DFT results

r2SCAN run on delafossite CoCuO2 finished: calculated density = 6.56 g/cm³, energy above the convex hull of competing phases = -60 meV/atom, cohesive energy (E_coh) = 4.69 eV atom⁻¹
r2SCAN run on BaNiO5Sm2 (space group Immm, no. 71) (remark: 4f moments left out) finished: net magnetic moment μ = 0.00 μ_B/atom
r2SCAN+rVV10 run on AlBa3Sb3 (space group Cmce, no. 64) finished: ΔE_f = -1.14 eV atom⁻¹
PBEsol run on wurtzite boron nitride finished: cell length a = 2.542 Å, lattice parameter c = 4.205 Å, calculated density = 3.502 g/cm³, average nearest-neighbor distance ⟨d_NN⟩ = 1.560 Å, mean B–neighbor distance (4 nearest neighbors) = 1.563 Å; vs experiment: a = 2.55, c = 4.215 Å (wurtzite (B4), X-ray powder diffraction), density 3.48 g/cm³ (wurtzite, 300 K)
r2SCAN run on AlIr2Si (space group I4/mmm, no. 139) (remark: the magnetic order is undecided) finished: largest local moment = 0.24 μ_B, magnetization = 0.00 T, magnitude of the spin polarization at the Fermi level = 0.0 %, E(lowest non-FM order) − E(FM) = -0.5 meV per magnetic atom
r2SCAN run on In2Pd2Sr (space group I4/mmm, no. 139) finished: calculated density = 7.31 g/cm³, cohesive energy (E_coh) = 3.60 eV atom⁻¹, density of states at the Fermi level = 0.43 per eV per atom
r2SCAN+rVV10 run on TlTaOI4 (space group C2/m) finished: net magnetic moment μ = 0.00 μ_B/atom
r2SCAN+rVV10 run on AgCuS (copper silver sulfide) (space group Cmcm, no. 63) finished: calculated density = 6.09 g/cm³, energy above the convex hull of competing phases = 46 meV/atom, cohesive energy (E_coh) = 3.61 eV atom⁻¹; vs experiment: density 6.26 g/cm³ (stromeyerite, from X-ray cell)
r2SCAN+rVV10 run on AuRbTe (space group Pmma, no. 51) finished: calculated density = 6.41 g/cm³, energy above the convex hull of competing phases = -52 meV/atom, cohesive energy (E_coh) = 3.12 eV atom⁻¹
VASP (PBEsol with hybrid band edges) run on GeO2–SnO2 mixed crystal with 45% SnO2 and Al impurities at a density of 10^16 cm⁻³ (growth conditions: 1300 °C, anion share 1) finished: acceptor ionisation energy = 0.632 eV
r2SCAN run on F3Li3O3W (space group Cm, no. 8) finished: net magnetic moment μ = 0.00 μ_B/atom
PET-MAD-S 1.6 (machine-learned potential) run on ordered Mg0.625Cd0.375Te (space group P222, no. 16) finished: ΔE_f = -0.90 eV atom⁻¹
PBE run on wurtzite beryllia (space group P6_3mc, no. 186), -1% biaxial strain parallel to (0001) finished: strain energy per atom = 2.637 meV/atom, average in-plane stress (tensile positive) = -5.396 GPa
PBE run on BBeTc2 (space group Amm2, no. 38) finished: ΔE_f = -0.32 eV atom⁻¹
PBEsol run on body-centered cubic tantalum metal finished: Debye temperature from elastic constants = 263.0 K; vs experiment: Debye temperature 245 K (bcc, 298 K)
HSE06 run on ZnWN2 (space group P63mc) finished: calculated energy band gap = 0.59 eV
PBE run on Li5OSb (space group F-43m, no. 216) finished: electron band mass = 0.13 m0
LDA run on ordered Li2Te0.75S0.25 (space group Pm-3m, no. 221) finished: hole effective mass m_h* harmonically averaged over directions = 0.488 m0
r2SCAN+rVV10 run on Bi3O3(OH)S (space group Cmc21) finished: calculated density = 8.79 g/cm³, energy above the convex hull of competing phases = 0 meV/atom, cohesive energy (E_coh) = 3.89 eV atom⁻¹
PET-OMAD-S (machine-learned potential) run on NbFeAs (space group F-43m) finished: cell volume per atom = 15.0 Å³/atom
PBEsol run on AuCu3-type In3Sc finished: B_0 = 66 GPa
rev-vdW-DF2 run on Bi3SbS2Te4 (space group Cm), sheet, 2 layers finished: cleavage energy = 0.33 J m⁻²
r2SCAN run on BaCo2S3 (space group Cmcm, no. 63) finished: largest local moment = 2.01 μ_B, magnetization = 0.00 T, E(lowest non-FM order) − E(FM) = -83 meV per magnetic atom
PET-OMAD-S (machine-learned potential) run on cubic potassium silicofluoride, at 12 GPa finished: directionally averaged lattice thermal conductivity κ_L at 300 K = 4.770 W m-1 K-1, lattice thermal conductivity (κ_xx + κ_yy + κ_zz)/3 at 300 K with one isotope per element = 4.790 W m-1 K-1